First-principles data

[BLYP] LaRuSn(001) surface (C2/m), 9.9 Å film (remark: doubtful: it includes the strain energy of another functional's geometry): surface energy = 0.6 J/m²
[DFT (r2SCAN)] KBaHfWO₆(110) surface (F4̄3m): surface energy = 1.6 J/m²
[DFT (r2SCAN)] RbZr₂Ir₃Pd₂Al₂As₂(0001) surface (P6₃/mmc): surface energy = 0.4 J/m²
[DFT (r2SCAN)] UPS(100) surface (P4/nmm), top layer half a plane of UPS, then UPS: surface energy = 1.2 J/m²
[DFT (r2SCAN)] RbMg(CO3)F (P-62m), (11-20) surface: surface energy = 0.6 J/m²
[DFT (r2SCAN)] ZnIrF₆(112̄6) surface (R3̄): surface energy = 0.5 J/m²
[DFT (r2SCAN)] Ti₅NbFe₄(112̄0) surface (R3̄m), no spin: surface energy = 2.5 J/m²
[DFT (r2SCAN)] FePd (iron palladium) (P4/mmm), (001) face: surface energy = 1.5 J/m²
[r2SCAN+rVV10] CuZn2AlSe4 (I-42m), (110) surface: surface energy = 0.6 J/m²
[DFT (r2SCAN)] YbMg2Bi2 (P-3m1), (11-21) surface: surface energy = 0.8 J/m²
[DFT (r2SCAN)] ScHf9N12 (C2/m), (10-2) surface: surface energy = 1.4 J/m²
[DFT (r2SCAN)] dirhodium trioxide(II), (211) face: surface energy = 2.0 J/m²
[DFT (r2SCAN)] Ag₂Zn₃ThTe₂O₁₂(112) surface (I4₁/acd): surface energy = 1.3 J/m²
[DFT (r2SCAN)] HfW₂B₃(131) surface (Cmcm): surface energy = 3.1 J/m²
[DFT-PBEsol] Sn₂GeSe₃(112̄0) surface (P3m1), 4.1 Å film: surface energy = 0.2 J/m²
[DFT (r2SCAN)] Nb₂O₃ (diniobium trioxide) (C2/c), (100) face: surface energy = 1.4 J/m²
[DFT (r2SCAN)] Sc3Ni3Al (Cmcm), (130) surface, no spin: surface energy = 1.6 J/m²
[DFT (r2SCAN)] Hf2S (P-3m1), (0001) surface, ending in half a plane of S over Hf: surface energy = 1.4 J/m²
[DFT (r2SCAN)] SnGe₄O₉(100) surface (C2), top layer O, then Ge (out of GeO), O (out of GeO) and O: surface energy = 0.8 J/m²
[DFT (r2SCAN)] Pb₃GeO₅(101) surface (P2₁): surface energy = 0.3 J/m²
[DFT (r2SCAN)] Ta₅Ge₃(213) surface (I4/mcm): surface energy = 2.0 J/m²
[DFT (r2SCAN)] MoCo(100) surface (P4/mmm): surface energy = 3.2 J/m²
[DFT (r2SCAN)] Li₅Ni₄GaTi₂O₁₂(113̄) surface (C2): surface energy = 1.4 J/m²
[DFT (r2SCAN)] CuS2 (Pa-3), (201) surface: surface energy = 0.4 J/m²
[DFT-PBEsol] YAuAgIn(110) surface (F4̄3m), 9.7 Å film: surface energy = 1.1 J/m²
[DFT (r2SCAN)] VAu₄(121) surface (I4/m): surface energy = 1.1 J/m²
[DFT (r2SCAN)] Rb₃K(BF₄)₄(112) surface (P4̄m2): surface energy = 0.2 J/m²
[DFT-PBEsol] SrCa2Ga2 (P4/mbm), (100) surface, 12.3 Å film: surface energy = 0.7 J/m²
[DFT (r2SCAN)] LaNiSb(310) surface (F4̄3m), no spin: surface energy = 1.0 J/m²
[DFT (r2SCAN)] α-calcium pentafluoroaluminate(112̄) surface (C2/c), top layer F, then F and F: surface energy = 0.5 J/m²
[DFT (r2SCAN)] LaCo₉Si₄(101) surface (I4/mcm): surface energy = 2.2 J/m²
[HISS+SOC] WGeAs(110) surface (C2/m), 12.1 Å film (remark: doubtful: it includes the strain energy of another functional's geometry): surface energy = 1.7 J/m²